Computed values

When tetragonal Zn2CuNi(103) (#123) (spin-unpolarized) is calculated with DFT (r2SCAN) (remark: perhaps lowered by a distortion), the surface energy σ is 1.45 J/m2.
We ran r2SCAN+rVV10 on the (111) surface of ZnSnSb2 (F-43m) and found that its surface energy σ is 0.48 J/m2.
When hexagonal NbZrC2(10-10) (#194) is calculated with DFT (r2SCAN), the surface energy σ is 2.31 J/m2.
When the (11-1) surface of Cu(IO3)2 (P21) is calculated with r2SCAN+U+rVV10 (remark: may be polar), the surface energy σ is 0.70 J/m2.
We ran DFT (r2SCAN) on the (2-1-12) surface of NiCoAsO6 (P-31c) (ending in half a plane of NiO2 over 2 O) and found that its surface energy σ is 1.14 J/m2.
When tetragonal Ga7InMg16Ag8Te32(110) (#121) is calculated with DFT (r2SCAN), the surface energy σ is 0.33 J/m2.
When cubic Mo2VTi(331) (#225) is calculated with DFT (r2SCAN), the surface energy σ is 2.66 J/m2.
When orthorhombic ordered Cd0.25Zn0.75S(100) (#31) (9.6 Å thin film) is calculated with PET-MAD-S 1.6 (machine-learned potential), the surface energy σ is 0.47 J/m2.
We ran DFT (r2SCAN) on monoclinic In2Cu2Se3S(101) (#5) and found that its surface energy σ is 0.48 J/m2.
We ran BEEF-vdW on the (100) surface of Ta6Nb (C2/m) (5.1 Å film) (remark: doubtful: it includes the strain energy of another functional's geometry) and found that its surface energy σ is 2.77 J/m2.
When cubic AlCrFe2(111) (#216) is calculated with DFT (r2SCAN), the surface energy σ is 2.36 J/m2.
We ran DFT (r2SCAN) on the (10-1) surface of Na2Se2O7 (C2/c) and found that its surface energy σ is 0.20 J/m2.
We ran TPSS on tetragonal ordered MgS0.5Te0.5(110) (#122) (8.6 Å thin film) (remark: doubtful: it includes the strain energy of another functional's geometry) and found that its surface energy σ is 0.42 J/m2.
We ran r2SCAN+rVV10 on the (20-21) surface of Sc2RuAl3 (P63/mmc) and found that its surface energy σ is 1.91 J/m2.
When cubic Pt2Ba(100) (#227) (outermost layer half a layer of Ba, subsurface 2 Pt) is calculated with DFT (r2SCAN), the surface energy σ is 0.94 J/m2.
We ran DFT (r2SCAN) on the (20-21) surface of ScSiCN (P63mc) (remark: may be polar) and found that its surface energy σ is 2.19 J/m2.